Calculated properties

Q: What does DFT (PBE) give for Mn₂Co₃Ni₃ (space group P4̄m2) (remark: another spin order may be lower)?
A: The magnetic moment is 9.37 μB per formula unit.

Task: estimate the DFT (r2SCAN) result for Ca2LaYNi8 (space group R3m).
Answer: magnetic moment 0.00 μB per formula unit

Task: estimate the DFT (PBE) result for TaMn₃B₄ (space group Pm) (remark: another spin order may be lower).
Answer: magnetic moment 1.74 μB per formula unit

Q: What does r²SCAN+U give for ZnFe7Si4O16 (space group Pmn21)?
A: The magnetic moment is 0.00 μB per formula unit.

Task: estimate the DFT (r2SCAN) result for YNiIrSi₂ (space group I4̄m2).
Answer: magnetic moment 0.00 μB per formula unit

Task: estimate the DFT (r2SCAN) result for LiTaWN₄ (space group Pmn2₁).
Answer: magnetic moment 0.00 μB per formula unit

Q: What does DFT (r2SCAN) give for MoCoPd6 (space group P63/mmc)?
A: The magnetic moment is 0.00 μB per formula unit.

Task: estimate the r²SCAN+rVV10 result for Bi₂Zn₂Sb₄Te₄Se₂S₅ (space group P3̄m1).
Answer: magnetic moment 0.00 μB per formula unit

Q: What does DFT (r2SCAN) give for CeNiAsO (space group P4/nmm)?
A: The magnetic moment is 0.00 μB per formula unit.

Task: estimate the r²SCAN+rVV10 result for natroxalate (Na₂C₂O₄).
Answer: magnetic moment 0.00 μB per formula unit

Q: What does r²SCAN+U give for Zn3NiFe8O16 (space group C2)?
A: The magnetic moment is 0.00 μB per formula unit.

Q: What does DFT (PBE) give for MoO₂ (space group I4/m) (remark: other calculations of this phase find no net moment)?
A: The magnetic moment is 2.00 μB per formula unit.

Task: estimate the DFT (r2SCAN) result for Li5BaF7 (space group P31c).
Answer: magnetic moment 0.00 μB per formula unit

Q: What does DFT (r2SCAN) give for Mn3IrN (space group P-4m2)?
A: The magnetic moment is 0.00 μB per formula unit.

Q: What does DFT (r2SCAN) give for Li₈Fe₃N₆ (space group Ibam)?
A: The magnetic moment is 0.00 μB per formula unit.

Task: estimate the PBE+D3(BJ) result for NbMoSe₃Te (space group P3m1).
Answer: magnetic moment 0.23 μB per formula unit

Q: What does r²SCAN+U+rVV10 give for MnSe2O7 (space group C2/c)?
A: The magnetic moment is 0.00 μB per formula unit.

Q: What does DFT (PBEsol) give for SrNi₂As (space group R3̄m)?
A: The magnetic moment is 0.00 μB per formula unit.

Q: What does HSEsol give for SrGeO₃ (space group Pm3̄m)?
A: The magnetic moment is 0.00 μB per formula unit.

Task: estimate the rVV10+SOC result for CrSeBr (space group P3m1).
Answer: magnetic moment 3.00 μB per formula unit

Q: What does PBEsol+SOC give for post-perovskite CaIrO₃?
A: The magnetic moment is 0.05 μB per formula unit.

Q: What does r²SCAN+rVV10 give for CsAlF₄ (space group I4₁/a)?
A: The magnetic moment is 0.00 μB per formula unit.

Task: estimate the DFT (r2SCAN) result for Ti₄As₅ (space group P6̄m2).
Answer: magnetic moment 0.00 μB per formula unit

Q: What does r²SCAN+rVV10 give for RhSi (space group Pnma)?
A: The magnetic moment is 0.00 μB per formula unit.